With HSE06 + SOC, we obtain for electron transport in cubic AsGa a peak relaxation-time-normalized power factor at 300 K of 11 ×10¹⁰ W/(m K² s), a peak relaxation-time-normalized power factor at 600 K of 38 ×10¹⁰ W/(m K² s) and a peak relaxation-time-normalized power factor at 900 K of 79 ×10¹⁰ W/(m K² s).
With r2SCAN, we obtain for AgCu3Ge4Y2 (P-4m2) an yttrium 4d density of states at the Fermi energy per eV per yttrium atom of 0.55, a copper 3d density of states at the Fermi energy per eV per copper atom of 0.15, a silver 4d density of states at the Fermi energy per eV per silver atom of 0.11, a germanium 4s density of states at the Fermi energy per eV per germanium atom of 0.041 and a germanium 4p density of states at the Fermi energy per eV per germanium atom of 0.40.
Calculations on yttrium on the cadmium site (Y_Cd) in CCdN2 (R-3m) (assuming phase equilibrium with the bulk decomposition products) with r²SCAN with HSE06 band edges yield a charge-state +1 formation energy (EF at the VB maximum) of -1.51 eV and a charge-state -1 formation energy (EF at the VB maximum) of 4.78 eV.
With r²SCAN + SOC, we obtain for Gd2PoS2 (P-3m1) an orbital magnetic moment of gadolinium with spins along the a axis of 0.022 μB.
With r2SCAN, we obtain for Cs2SiH5F (I4mm) a conduction-band effective mass of 0.57 mₑ.
Calculations on PrTbYb2S6 (P21/m) with r²SCAN+rVV10 yield a volume per atom of 23.1 Å³/atom.
With r2SCAN, we obtain for Ba5O9Rh2 (P321) an average phonon frequency of the Ba atoms of 98 1/cm, an average phonon frequency of the Rh atoms of 246 1/cm and an average phonon frequency of the O atoms of 344 1/cm.
With r²SCAN+rVV10, we obtain for HgO4Re (P-1) a crystal density of 7.54 g/cc, a decomposition energy (negative if stable) of -26 meV atom⁻¹ and an E_coh of 4.78 eV per atom. Experiment gives HgO4Re (phase not stated) a density of 7.23 g/cm³.